Calculated properties

## ZrSiGe2O8 (P2/m)
MACE-MPA-0 (machine-learned potential) results
energy of mixing from ZrGe3O8 and ZrSi3O8 in the P2/m structure: 6.556 meV/atom